Formula & Space group & Case & Method & Median MFP of heat-carrying phonons [nm] & Median speed of heat-carrying phonons [km s⁻¹] & Median heat-carrier lifetime [ps] \\
\hline
SrLaZnRuO6 & Pc & at 600 K & r2SCAN meta-GGA & 14 & 2.9 & 4.3 \\